First-principles data

Crystal; Symmetry; Case; Theory; Remark; Result
CuMg2AlSe4; I-42m; Mg(Cu), growth conditions giving the lowest defect formation energy; r2SCAN with HSE06 band edges; -; "defect formation energy ΔH_D,q (q = +1, E_F = E_V) -1.05 eV; defect formation energy ΔH_D,q (q = 0, E_F = E_V) 1.62 eV; defect formation energy ΔH_D,q (q = -1, E_F = E_V) 4.79 eV"
NiIn(BO3)2; P-1; -; HSE06; -; max. abs. magnetic moment per Ni atom (within atomic spheres) 0.94 μB
Pmmn RuB2(110) on Pnma MoO3(100); -; -; r2SCAN+rVV10; this method failed a lab check: work of separation; W_sep 1.61 J/m^2
Ba7Pt(BO3)6; R-3; -; r2SCAN; -; "Ba-projected ⟨ω_ph⟩ 101 cm-1; Pt-projected ⟨ω_ph⟩ 187 cm-1; B-projected ⟨ω_ph⟩ 876 cm-1; O-projected ⟨ω_ph⟩ 458 cm-1"
LiLa4Cd3; I4/mmm; -; r2SCAN; -; "spectral reflectance R(λ) at 450 nm 56 %; spectral reflectance R(λ) at 550 nm 52 %; spectral reflectance R(λ) at 633 nm 58 %; spectral reflectance R(λ) at 650 nm 58 %"
K2AuAsS4; P21/m; -; r2SCAN+rVV10; -; incompressibility 21 GPa
Sr2AcPaN4; P2/m; -; r2SCAN; -; "V_zz(Ac) -50.1 ×10²¹ V/m²; electric field gradient asymmetry η at the actinium nucleus 0.96; V_zz(Pa) 34.6 ×10²¹ V/m²; electric field gradient asymmetry η at the protactinium nucleus 0.33"
Mg2ZnO3; I4/mmm; [110] axis strained uniaxially by -1.2%; PBEsol; -; mean atomic volume 9 Å^3/atom
Sc3AlGe2; Immm; -; r2SCAN; -; "Sc 3d contribution to N(E_F) in states per eV per Sc atom 0.92; Al 3p contribution to N(E_F) in states per eV per Al atom 0.16; Ge 4s contribution to N(E_F) in states per eV per Ge atom 0.005; Ge 4p contribution to N(E_F) in states per eV per Ge atom 0.11"
RbTlPdBr4; Pmmm; -; r2SCAN+rVV10; -; incompressibility 16 GPa
Pnma SrRuO3(010) on I41/a SrZnF4(001); -; -; r2SCAN+rVV10; this method failed a lab check: work of separation; W_sep 1.52 J/m^2
Ti3VIn2C2; P3m1; -; r2SCAN; -; magnetic moment 0.0 μ_B/atom
Y2V2Ge2C; I4/mmm; -; r2SCAN; -; "V_zz(Y) -5.65 ×10²¹ V/m²; electric field gradient asymmetry η at the yttrium nucleus 0.10; V_zz(V) -9.59 ×10²¹ V/m²; electric field gradient asymmetry η at the vanadium nucleus 0.08; magnitude of C_Q(V) 12.1 MHz; highest ν_NQR(V) 2.58 MHz"
TaVSi2P2; P4mm; -; PBEsol; -; "density of states N(E) averaged over approximately E_F ± 0.2 eV 0.264 states/eV per atom; G_Hill 108.4 GPa; isotropic Young's modulus in the Voigt–Reuss–Hill (VRH) scheme 271.6 GPa; C11 341.9 GPa; C12 110.6 GPa; C13 77.68 GPa"
Al4SiO8; C2/m; -; r2SCAN; -; "shear modulus 119 GPa; elastic modulus (E) 300 GPa"
InGaAl2AsPSb2; P1; -; r2SCANh; -; mean atomic volume 26 Å^3/atom
CaNi2Al10; Cmcm; -; r2SCAN; -; "shortest Ni–Al bond length 2.53 Å; closest Al–Al contact distance 2.62 Å; shortest Ca–Al bond length 3.14 Å"
TaFeRuGe; F-43m; -; r2SCAN with spin–orbit coupling; -; "Fe orbital moment for magnetization along the c axis 0.050 μB; orbital contribution to the Fe magnetic moment with spins oriented along the a axis 0.047 μB"
glassy La19Si17.5O63.5; -; -; r2SCAN; a learned potential made the glass; E_form -3.383 eV/atom
La2MgPt3Zn4; P-4m2; -; r2SCAN; -; "width of the hyperbolic frequency range 0.00 eV; interband ε_2 averaged over 800–2500 nm 44"
ZnV2O(PO4)2; Pnma; -; r2SCAN+U; -; "electron occupation of the 3d subshell per zinc atom 10; zinc 3d band centre (filled states only, valence band top at zero) -6.76 eV; electron occupation of the 3d subshell per vanadium atom 3.1; vanadium 3d band centre (filled states only, valence band top at zero) -2.37 eV; electron occupation of the 3p subshell per phosphorus atom 1.0; phosphorus 3p band centre (filled states only, valence band top at zero) -7.25 eV"
LaMoO3; R-3; -; r2SCAN+U; -; incompressibility 136 GPa
Sr2Pd5Ga4; Fmmm; -; r2SCAN; -; "magnitude of C_Q(Ga) 35.4 MHz; highest ν_NQR(Ga) 18.2 MHz"
Ca2Ir3Al; R-3m; -; r2SCAN; -; "Ca 3d contribution to N(E_F) in states per eV per Ca atom 0.17; Ir 5d contribution to N(E_F) in states per eV per Ir atom 0.89; Al 3p contribution to N(E_F) in states per eV per Al atom 0.30"